At the r²SCAN+U shifted to the HSE06 gap level, TiMg₁₄CaO₁₆ (space group No. 47) shows a long-wavelength refractive index of 1.77, a clamped-ion dielectric permittivity ε(∞) of 3.14, a refractive index at a wavelength of 589 nm of 1.80, a long-wavelength Δn of 0.018, a refractive-index anisotropy at 589 nm of 0.023 and a photon energy at which the direct absorption coefficient reaches 1 μm⁻¹ of 3.82 eV.
At the r²SCAN+U+rVV10 shifted to the HSE06 gap level, Cs2SrMnCl6 (space group Fm-3m) shows a long-wavelength refractive index of 1.69, a clamped-ion dielectric permittivity ε(∞) of 2.84, a refractive index at a wavelength of 589 nm of 1.71, an Abbe number Vd of 47, a photon energy at which the direct absorption coefficient reaches 1 μm⁻¹ of 6.44 eV and a calculated blueshift of the absorption onset from the bandgap of 0.69 eV.
According to r²SCAN+rVV10 shifted to the HSE06 gap, AlSbO₃ (space group No. 148) has a long-wavelength refractive index of 1.91, a clamped-ion dielectric permittivity ε(∞) of 3.66, a refractive index at a wavelength of 589 nm of 1.96, a long-wavelength Δn of 0.099, a refractive-index anisotropy at 589 nm of 0.112 and an Abbe number Vd of 26.
According to r²SCAN+rVV10 shifted to the HSE06 gap, C₁₆H₁₆F₃NO₄ (space group No. 2) has a long-wavelength refractive index of 1.69, a clamped-ion dielectric permittivity ε(∞) of 2.87, a refractive index at a wavelength of 589 nm of 1.73, a long-wavelength Δn of 0.240, a refractive-index anisotropy at 589 nm of 0.279 and an Abbe number Vd of 24.
At the r²SCAN shifted to the HSE06 gap level, K₂NpP₂O₈ (space group No. 147) shows a long-wavelength refractive index of 1.59, a clamped-ion dielectric permittivity ε(∞) of 2.52, a refractive index at a wavelength of 589 nm of 1.60, a long-wavelength Δn of 0.009, a refractive-index anisotropy at 589 nm of 0.009 and an Abbe number Vd of 53.
At the r²SCAN+rVV10 shifted to the HSE06 gap level, C₃H₇NO₇Zn (space group No. 19) shows a long-wavelength refractive index of 1.54, a clamped-ion dielectric permittivity ε(∞) of 2.38, a refractive index at a wavelength of 589 nm of 1.55, a long-wavelength Δn of 0.040, a refractive-index anisotropy at 589 nm of 0.041 and an Abbe number Vd of 61.
At the r²SCAN shifted to the HSE06 gap level, CsSbO₅H₄ (space group No. 2) shows a long-wavelength refractive index of 1.63, a clamped-ion dielectric permittivity ε(∞) of 2.65, a refractive index at a wavelength of 589 nm of 1.64, a long-wavelength Δn of 0.021, a refractive-index anisotropy at 589 nm of 0.021 and an Abbe number Vd of 58.
According to r²SCAN+rVV10 shifted to the HSE06 gap, C2H8N2S2Zn2 (space group Pbca) has a long-wavelength refractive index of 1.92, a clamped-ion dielectric permittivity ε(∞) of 3.69, a refractive index at a wavelength of 589 nm of 1.97, a long-wavelength Δn of 0.063, a refractive-index anisotropy at 589 nm of 0.072 and an Abbe number Vd of 28.
At the r²SCAN+rVV10 shifted to the HSE06 gap level, LaSr₂NaS₄ (space group No. 10) shows a long-wavelength refractive index of 2.17, a clamped-ion dielectric permittivity ε(∞) of 4.69, a refractive index at a wavelength of 589 nm of 2.27, a long-wavelength Δn of 0.069, a refractive-index anisotropy at 589 nm of 0.083 and a photon energy at which the direct absorption coefficient reaches 1 μm⁻¹ of 3.42 eV.
According to r²SCAN+rVV10 shifted to the HSE06 gap, C₁₀H₉N₃O₂ (space group No. 2) has a long-wavelength refractive index of 1.87, a clamped-ion dielectric permittivity ε(∞) of 3.50, a refractive index at a wavelength of 589 nm of 1.98, a long-wavelength Δn of 0.596, a refractive-index anisotropy at 589 nm of 0.763 and a photon energy at which the direct absorption coefficient reaches 1 μm⁻¹ of 2.71 eV.
At the r²SCAN+rVV10 shifted to the HSE06 gap level, SnPbS₃ (space group No. 62) shows a long-wavelength refractive index of 2.96, a clamped-ion dielectric permittivity ε(∞) of 8.76, a refractive index at a wavelength of 589 nm of 3.31, a long-wavelength Δn of 0.042, a refractive-index anisotropy at 589 nm of 0.031 and a photon energy at which the direct absorption coefficient reaches 1 μm⁻¹ of 1.82 eV.
At the r²SCAN shifted to the HSE06 gap level, cubic CaSiO3 perovskite (space group Pm-3m) shows a long-wavelength refractive index of 1.84, a clamped-ion dielectric permittivity ε(∞) of 3.38, a refractive index at a wavelength of 589 nm of 1.86, an Abbe number Vd of 72, a photon energy at which the direct absorption coefficient reaches 1 μm⁻¹ of 6.97 eV and a calculated blueshift of the absorption onset from the bandgap of 1.12 eV. Experiment gives CaSiO3 (amorphous) a refractive index of 1.628 (at 589 nm, glass).
At the r²SCAN+rVV10 shifted to the HSE06 gap level, Rb₃Fr₅H₈ (space group No. 166) shows a long-wavelength refractive index of 1.75, a clamped-ion dielectric permittivity ε(∞) of 3.05, a refractive index at a wavelength of 589 nm of 1.82, a long-wavelength Δn of 0.002, a refractive-index anisotropy at 589 nm of 0.004 and an Abbe number Vd of 12.
At the r²SCAN+rVV10 shifted to the HSE06 gap level, C₅H₆N₆S₄ (space group No. 2) shows a long-wavelength refractive index of 1.97, a clamped-ion dielectric permittivity ε(∞) of 3.88, a refractive index at a wavelength of 589 nm of 2.04, a long-wavelength Δn of 0.456, a refractive-index anisotropy at 589 nm of 0.525 and an Abbe number Vd of 19.
According to r²SCAN shifted to the HSE06 gap, Ag₂SrO₂ (space group No. 141) has a long-wavelength refractive index of 2.26, a clamped-ion dielectric permittivity ε(∞) of 5.11, a refractive index at a wavelength of 589 nm of 2.39, a long-wavelength Δn of 0.036, a refractive-index anisotropy at 589 nm of 0.076 and a photon energy at which the direct absorption coefficient reaches 1 μm⁻¹ of 3.23 eV.
According to r²SCAN+rVV10 shifted to the HSE06 gap, CdC₁₀N₂H₈Br₂ (space group No. 65) has a long-wavelength refractive index of 1.86, a clamped-ion dielectric permittivity ε(∞) of 3.47, a refractive index at a wavelength of 589 nm of 1.92, a long-wavelength Δn of 0.345, a refractive-index anisotropy at 589 nm of 0.407 and an Abbe number Vd of 18.
At the r²SCAN shifted to the HSE06 gap level, K2Ru3O8 (space group C2/m) shows a long-wavelength refractive index of 2.92, a clamped-ion dielectric permittivity ε(∞) of 8.54, a refractive index at a wavelength of 589 nm of 2.60, a long-wavelength Δn of 1.494, a refractive-index anisotropy at 589 nm of 1.098 and a photon energy at which the direct absorption coefficient reaches 1 μm⁻¹ of 1.47 eV.
At the r²SCAN+rVV10 shifted to the HSE06 gap level, Sr6As2PN (space group P21/c) shows a long-wavelength refractive index of 2.66, a clamped-ion dielectric permittivity ε(∞) of 7.09, a refractive index at a wavelength of 589 nm of 3.20, a long-wavelength Δn of 0.074, a refractive-index anisotropy at 589 nm of 0.270 and a photon energy at which the direct absorption coefficient reaches 1 μm⁻¹ of 1.58 eV.
At the r²SCAN+rVV10 shifted to the HSE06 gap level, thallium gallium ditelluride (space group No. 140) shows a long-wavelength refractive index of 3.42, a clamped-ion dielectric permittivity ε(∞) of 11.7, a refractive index at a wavelength of 589 nm of 4.19, a long-wavelength Δn of 0.149, a refractive-index anisotropy at 589 nm of 0.499 and a photon energy at which the direct absorption coefficient reaches 1 μm⁻¹ of 1.37 eV.
According to r²SCAN+U shifted to the HSE06 gap, Fr2CeAgI6 (space group Fm-3m) has a long-wavelength refractive index of 1.87, a clamped-ion dielectric permittivity ε(∞) of 3.49, a refractive index at a wavelength of 589 nm of 1.91, an Abbe number Vd of 28, a photon energy at which the direct absorption coefficient reaches 1 μm⁻¹ of 4.44 eV and a calculated blueshift of the absorption onset from the bandgap of 0.65 eV.
At the r²SCAN shifted to the HSE06 gap level, Ca₂Tl₂O₅ (space group No. 36) shows a long-wavelength refractive index of 2.19, a clamped-ion dielectric permittivity ε(∞) of 4.78, a refractive index at a wavelength of 589 nm of 2.31, a long-wavelength Δn of 0.116, a refractive-index anisotropy at 589 nm of 0.138 and a photon energy at which the direct absorption coefficient reaches 1 μm⁻¹ of 2.73 eV.
At the r²SCAN+rVV10 shifted to the HSE06 gap level, SmHIBr (space group No. 160) shows a long-wavelength refractive index of 2.21, a clamped-ion dielectric permittivity ε(∞) of 4.87, a refractive index at a wavelength of 589 nm of 2.29, a long-wavelength Δn of 0.058, a refractive-index anisotropy at 589 nm of 0.075 and an Abbe number Vd of 19.
At the r²SCAN+rVV10 shifted to the HSE06 gap level, TaRb₃Te₄ (space group No. 217) shows a long-wavelength refractive index of 2.32, a clamped-ion dielectric permittivity ε(∞) of 5.39, a refractive index at a wavelength of 589 nm of 2.85, a photon energy at which the direct absorption coefficient reaches 1 μm⁻¹ of 2.02 eV, a calculated blueshift of the absorption onset from the bandgap of 0.00 eV and a photon energy at which the direct absorption coefficient reaches 10 μm⁻¹ of 2.43 eV.
According to r²SCAN shifted to the HSE06 gap, MoBa₃N₄ (space group No. 61) has a long-wavelength refractive index of 2.34, a clamped-ion dielectric permittivity ε(∞) of 5.49, a refractive index at a wavelength of 589 nm of 2.49, a long-wavelength Δn of 0.055, a refractive-index anisotropy at 589 nm of 0.067 and an Abbe number Vd of 11.
At the r²SCAN+rVV10 shifted to the HSE06 gap level, C₆H₆AgN₃O₅ (space group No. 2) shows a long-wavelength refractive index of 1.83, a clamped-ion dielectric permittivity ε(∞) of 3.35, a refractive index at a wavelength of 589 nm of 1.88, a long-wavelength Δn of 0.419, a refractive-index anisotropy at 589 nm of 0.464 and an Abbe number Vd of 21.
At the r²SCAN+U shifted to the HSE06 gap level, Co₂Na₅O₅ (space group No. 15) shows a long-wavelength refractive index of 1.79, a clamped-ion dielectric permittivity ε(∞) of 3.21, a refractive index at a wavelength of 589 nm of 1.87, a long-wavelength Δn of 0.115, a refractive-index anisotropy at 589 nm of 0.162 and an Abbe number Vd of 12.
At the r²SCAN+U shifted to the HSE06 gap level, NiP₂O₇ (space group No. 148) shows a long-wavelength refractive index of 2.19, a clamped-ion dielectric permittivity ε(∞) of 4.80, a refractive index at a wavelength of 589 nm of 2.50, a long-wavelength Δn of 0.088, a refractive-index anisotropy at 589 nm of 0.121 and a photon energy at which the direct absorption coefficient reaches 1 μm⁻¹ of 2.75 eV.
At the r²SCAN+rVV10 shifted to the HSE06 gap level, AsSeS (space group No. 4) shows a long-wavelength refractive index of 2.70, a clamped-ion dielectric permittivity ε(∞) of 7.28, a refractive index at a wavelength of 589 nm of 3.08, a long-wavelength Δn of 0.207, a refractive-index anisotropy at 589 nm of 0.382 and a photon energy at which the direct absorption coefficient reaches 1 μm⁻¹ of 2.28 eV.
At the r²SCAN+U shifted to the HSE06 gap level, Ni₂MgF₆ (space group No. 162) shows a long-wavelength refractive index of 1.50, a clamped-ion dielectric permittivity ε(∞) of 2.26, a refractive index at a wavelength of 589 nm of 1.51, a long-wavelength Δn of 0.024, a refractive-index anisotropy at 589 nm of 0.025 and an Abbe number Vd of 81.
At the r²SCAN+rVV10 shifted to the HSE06 gap level, NaPuSnBr6 (space group P-31c) shows a long-wavelength refractive index of 1.94, a clamped-ion dielectric permittivity ε(∞) of 3.76, a refractive index at a wavelength of 589 nm of 2.00, a long-wavelength Δn of 0.021, a refractive-index anisotropy at 589 nm of 0.021 and an Abbe number Vd of 21.
According to r²SCAN+rVV10 shifted to the HSE06 gap, CdLaKCl₆ (space group No. 163) has a long-wavelength refractive index of 1.69, a clamped-ion dielectric permittivity ε(∞) of 2.87, a refractive index at a wavelength of 589 nm of 1.72, a long-wavelength Δn of 0.027, a refractive-index anisotropy at 589 nm of 0.030 and an Abbe number Vd of 39.
At the r²SCAN shifted to the HSE06 gap level, K4ZnO3 (space group P-1) shows a long-wavelength refractive index of 1.70, a clamped-ion dielectric permittivity ε(∞) of 2.90, a refractive index at a wavelength of 589 nm of 1.75, a long-wavelength Δn of 0.042, a refractive-index anisotropy at 589 nm of 0.058 and an Abbe number Vd of 19.